Computed values

Mg3Hf (Pm-3m), no spin | r2SCAN+rVV10 | density 4.87 g/cm³ | cohesive energy 2.87 eV/atom | states at Fermi level 0.798 per eV per atom
Hf5 Sn2 (C2/m, #12) | r²SCAN | density 12.29 g/cm³ | energy above competing phases 49 meV/atom | cohesive energy 5.76 eV/atom | states at Fermi level 0.64 per eV per atom
As6 Mn11 Pb2 (P-3m1, #164) | r²SCAN | density 6.63 g/cm³ | energy above competing phases 55 meV/atom | cohesive energy 3.36 eV/atom | states at Fermi level 0.18 per eV per atom
yttrium orthoaluminate (YAlO3) (Pnma, #62) | r²SCAN | density 5.35 g/cm³ | energy above competing phases -2 meV/atom | cohesive energy 6.88 eV/atom [experiment: density 5.35 g/cm³ (orthorhombic perovskite)]
aluminium sulfide (Al2S3) (Cc, #9) | r²SCAN | density 2.28 g/cm³ | energy above competing phases -68 meV/atom | cohesive energy 4.45 eV/atom [experiment: Al2S3 (P61): cohesive energy 4.59 eV per atom (heats of formation); Al2S3 (wurtzite): density 2550 kg/m³]
monoclinic indium germanate | r2SCAN+rVV10 | density 5.71 g/cm³ | energy above competing phases 33 meV/atom | cohesive energy 4.92 eV/atom
Al3 Ge2 Pt1 Y3 (P-62m, #189) | r²SCAN | density 6.42 g/cm³ | energy above competing phases -10 meV/atom | cohesive energy 5.05 eV/atom | states at Fermi level 0.44 per eV per atom
Al16 Cu1 Ga8 In7 O48 (C2, #5) | r²SCAN | density 4.75 g/cm³ | energy above competing phases 121 meV/atom | cohesive energy 5.45 eV/atom
In1 Ti1 Zn1 (P63/mmc, #194) | r²SCAN | density 7.209 g/cm³ | mean distance to the nearest neighbour 2.724 Å | lattice constant a 4.482 Å | lattice constant c 6.041 Å | mean distance from the In site to its 3 nearest neighbours 2.587 Å
amorphous Hf57Ta29Zr14 oxide | r2SCAN+rVV10 (remark: a learned potential made the glass) | density 8.267 g/cm³ | Young's modulus 128.128 GPa | mean coordination of the cations 6.211 | mean bond length 2.073 Å | formation energy -3.482 eV/atom
ordered In0.125Ga0.875Sb (F-43m, #216) | r2SCAN+rVV10 | density 5.61 g/cm³ | energy above competing phases 10 meV/atom | cohesive energy 3.08 eV/atom
As1 Ba1 Mn1 P1 Rh1 (C2221, #20) | GGA-PBEsol | density 6.895 g/cm³ | mean distance to the nearest neighbour 2.496 Å | lattice constant a 5.636 Å | lattice constant b 12.18 Å | lattice constant c 5.628 Å | mean distance from P to its 4 nearest neighbours 2.261 Å
non-crystalline As14Te34Se52 | r2SCAN+rVV10 | density 4.983 g/cm³ | mean coordination 2.247 | mean bond length 2.553 Å
Al3 Cu1 La2 Pt4 (P-4m2, #115) | r²SCAN (remark: elastically unstable) | density 10.4 g/cm³
cubic Li3Bi (Fm-3m) | r²SCAN | density 5.06 g/cm³ | energy above competing phases 6 meV/atom | cohesive energy 2.38 eV/atom [experiment: density 5.03 g/cm³ (cubic, X-ray)]
Ga5 In1 Pd1 (P4/mmm, #123) | r²SCAN (remark: elastically unstable) | density 7.09 g/cm³
a-Co51Fe29B20 | r²SCAN (remark: a learned potential made the glass) | density 7.96 g/cm³
Ca3 P4 (Fdd2, #43) | r2SCAN+rVV10 | density 2.62 g/cm³ | energy above competing phases 20 meV/atom | cohesive energy 4.12 eV/atom
hafnium monosulfide (HfS) (Fm-3m, #225) | r²SCAN | density 10.25 g/cm³ | energy above competing phases 445 meV/atom | cohesive energy 5.90 eV/atom | states at Fermi level 0.58 per eV per atom
Al1 As3 Ga2 (Cmc21, #36) | r²SCAN | density 4.748 g/cm³ | mean distance to the nearest neighbour 2.451 Å | lattice constant a 4.000 Å | lattice constant b 20.76 Å | lattice constant c 6.589 Å | mean distance from As to its 4 nearest neighbours 2.456 Å
Fe1 Mn2 Pb3 (Cmmm, #65) | r²SCAN | density 9.80 g/cm³ | energy above competing phases 171 meV/atom | cohesive energy 3.09 eV/atom | states at Fermi level 0.42 per eV per atom
Bi1 O6 Ru1 Ti1 (P312, #149) | r²SCAN | density 6.62 g/cm³ | energy above competing phases -3 meV/atom | cohesive energy 5.26 eV/atom
Cr1 Hf1 O7 Ti1 (P-3, #147) | r2SCAN+rVV10 | density 5.10 g/cm³ | energy above competing phases 29 meV/atom | cohesive energy 6.35 eV/atom
Li1 Mn1 N1 (Pmn21, #31) | LDA | density 4.64 g/cm³ | energy above competing phases 15 meV/atom | states at Fermi level 0.30 per eV per atom
non-crystalline (La2O3)0.429(HfO2)0.571 | r2SCAN+rVV10 (remark: a learned potential made the glass) | density 7.32 g/cm³
Hf1 O4 Sn1 (Cmmm, #65) | r2SCAN+rVV10 | density 8.15 g/cm³ | cohesive energy 6.47 eV/atom
F2 Mg1 Mn1 O8 P2 V1 (P-1, #2) | r2SCAN+U | density 3.34 g/cm³ | energy above competing phases 50 meV/atom
non-crystalline Ge27Te28.5Se44.5 | a learned potential | density 4.492 g/cm³ | number density 29.692 atoms/nm³ | mean coordination 2.576
molybdenum dioxide (MoO2) (P21, #4) | r²SCAN | density 6.59 g/cm³ | energy above competing phases 16 meV/atom | cohesive energy 5.86 eV/atom [experiment: MoO2 (P21/c): density 6.47 g/cm³ (given as specific gravity), cohesive energy 6.03 eV per atom (heats of formation)]
Co3Cu5 (R-3m) | r²SCAN | density 9.10 g/cm³ | energy above competing phases 97 meV/atom | cohesive energy 4.11 eV/atom | states at Fermi level 0.50 per eV per atom
Ag4 Cl1 (Cmcm, #63) | rev-vdW-DF2 | density 7.96 g/cm³ | energy above competing phases 54 meV/atom | states at Fermi level 0.19 per eV per atom
ordered In0.5Ga0.5Te (I4/mcm, #140) | LDA | density 6.64 g/cm³ | energy above competing phases 43 meV/atom | states at Fermi level 0.11 per eV per atom